| Crystal | Space group | Method | Result |
|---|---|---|---|
| CH3CsN2O | P212121 | r2SCAN+rVV10 | phonon contribution to the entropy (T = 50 K) 24.0 J/(mol K); phonon contribution to the entropy (T = 100 K) 56.8 J/(mol K); phonon contribution to the entropy (T = 200 K) 103.2 J/(mol K); phonon contribution to the entropy (T = 298 K) 137.6 J/(mol K); phonon contribution to the entropy (T = 600 K) 218.4 J/(mol K); phonon contribution to the entropy (T = 1000 K) 294.4 J/(mol K) |
| Sr₂ZnGe₂O₇ | P-42₁m | r2SCAN, quasi-harmonic to first order, at constant pressure, with the electrons' part, if any | C_P (r²SCAN, T = 300 K) 235 J/(mol K) |
| LaMg₄Zn₂ | P4₂/mnm | DFT (r2SCAN) | convex hull distance ΔE_hull 18 meV atom⁻¹; atomization energy per atom 2.15 eV per atom; D(E_F) 0.46 per eV per atom; Sommerfeld parameter γ from the bare DOS at E_F 7.56 mJ/(mol K²); ρ 3.87 g/cc |
| Cu₂PbS₂Te | Imm2 | PBEsol+DMFT | Sommerfeld coefficient γ 11.592 mJ/(mol K²) |